Simulation summary

## Ca0.5Y0.5Mo6S8 (space group R-3), random alloy
DFT-r2SCAN results
mixing energy: 0.1 meV/atom
Ω (regular solution model): 0.006 eV per shared site
density: 5.37 g/cm3
excess volume relative to Vegard's law: 0.2 %

## ZrxTa1−xC (x = 0.733) (space group Fm-3m, no. 225), disordered solid solution
DFT-r2SCAN results
mixing energy: -28.4 meV/atom
Ω (regular solution model): -0.290 eV per shared site
density: 8.47 g/cm3
excess volume relative to Vegard's law: -0.5 %

## Ba2Y0.5Tm0.5RuO6 (space group Fm-3m, no. 225), disordered solid solution
DFT-r2SCAN results
mixing energy: 0.3 meV/atom
Ω (regular solution model): 0.011 eV per shared site
net spin moment ms (4f moments not included): 0.00 μB/atom
density: 6.93 g/cm3
excess volume relative to Vegard's law: -0.1 %

## In4.5Ga2.5Te10 (space group R32, no. 155), disordered solid solution
r2SCAN+rVV10 results
mixing energy: 3.4 meV/atom
Ω (regular solution model): 0.036 eV per shared site
density: 5.55 g/cm3
excess volume relative to Vegard's law: 0.2 %

## Gd0.5Y1.5Ti2O7 (space group Fd-3m), random alloy
DFT-r2SCAN results
mixing energy: 0.1 meV/atom
Ω (regular solution model): 0.002 eV per shared site
spin magnetisation per atom: 0.00 μB/atom
density: 5.39 g/cm3
excess volume relative to Vegard's law: 0.0 %

## Lu2Ru1.25Sn0.75O7 (space group Fd-3m), random alloy
DFT-r2SCAN results
mixing energy: 8.6 meV/atom
Ω (regular solution model): 0.202 eV per shared site
density: 8.62 g/cm3
excess volume relative to Vegard's law: 0.0 %

## NbxZr1−xC (x = 0.733) (space group Fm-3m, no. 225), disordered solid solution
DFT-r2SCAN results
mixing energy: -5.6 meV/atom
Ω (regular solution model): -0.058 eV per shared site
density: 7.42 g/cm3
excess volume relative to Vegard's law: -0.3 %

## PdxIr1−xF4 (x = 0.5) (space group Fdd2, no. 43), disordered solid solution
DFT-r2SCAN results
mixing energy: -12.1 meV/atom
Ω (regular solution model): -0.243 eV per shared site
spin magnetisation per atom: 0.10 μB/atom
density: 5.90 g/cm3
excess volume relative to Vegard's law: 0.3 %

## CuWxMo1−xO4 (x = 0.75) (space group P-1, no. 2), disordered solid solution
DFT-r2SCAN results
mixing energy: 0.3 meV/atom
Ω (regular solution model): 0.010 eV per shared site
spin magnetisation per atom: 0.00 μB/atom
density: 7.20 g/cm3
excess volume relative to Vegard's law: -0.1 %

## YxZr1−xB2 (x = 0.25) (space group P6/mmm, no. 191), disordered solid solution
DFT-r2SCAN results
mixing energy: 8.7 meV/atom
Ω (regular solution model): 0.139 eV per shared site
density: 5.81 g/cm3
excess volume relative to Vegard's law: -0.3 %

## CaFexMg1−xSi2O6 (x = 0.5) (space group C2/c, no. 15), disordered solid solution
r2SCAN+U results
mixing energy: 0.7 meV/atom
Ω (regular solution model): 0.028 eV per shared site
density: 3.46 g/cm3
excess volume relative to Vegard's law: 0.0 %

## Cu2ZnSiSe2.5S1.5 (space group Pmn21, no. 31), disordered solid solution
DFT-r2SCAN results
mixing energy: 8.4 meV/atom
Ω (regular solution model): 0.072 eV per shared site
density: 4.87 g/cm3
excess volume relative to Vegard's law: 0.0 %